At the r2SCAN level, Hf4Ti2In3 in C2/m shows a formation energy relative to the convex hull of 34 meV/atom, an atomization energy per atom of 4.86 eV/atom, a N(E_F) of 0.75 per eV per atom, a band-structure Sommerfeld coefficient γ_band of 15.93 mJ/(mol K²), a theoretical density of 10.27 g/cm3 and a ΔE_f with SOC of -0.192 eV/atom. At the r2SCAN+rVV10 level, Nd4RhBr5 in C2/m shows a formation energy relative to the convex hull of 23 meV/atom, a N(E_F) of 0.44 per eV per atom, a band-structure Sommerfeld coefficient γ_band of 10.4 mJ/(mol K²) and a theoretical density of 5.66 g/cm3. At the r2SCAN level, rhombohedral Ga2Co4FeV in R-3m shows a formation energy relative to the convex hull of 7 meV/atom, an atomization energy per atom of 4.52 eV/atom, a N(E_F) of 0.25 per eV per atom, a band-structure Sommerfeld coefficient γ_band of 4.72 mJ/(mol K²) and a theoretical density of 8.58 g/cm3. According to r2SCAN, BaInO3 in Pm-3m has a formation energy relative to the convex hull of 140 meV/atom, an atomization energy per atom of 4.60 eV/atom, a N(E_F) of 0.61 per eV per atom, a band-structure Sommerfeld coefficient γ_band of 7.15 mJ/(mol K²) and a theoretical density of 6.58 g/cm3.